VASP (PBEsol with hybrid band edges) predicts that a crystal of GaAs with zinc doping of 10^17.4 per cm³, thermally annealed at 400 °C following 600 °C growth at anion share 0.38 under hydrogen at 10^−1 bar (remark: in holes, at the solubility limit) has a log10 of the doping limit in cm⁻³ of 19.23.
Our DFT code (r²SCAN) gives magnesium-doped GaAs containing 30 mol% GaP, with a dopant concentration of 10^19.24 cm⁻³, after growth in 10^−2 bar of hydrogen at 1000 °C and anion share 0.8 followed by annealing at 500 °C (remark: in holes, at the solubility limit) a log10 of the doping limit in cm⁻³ of 19.82.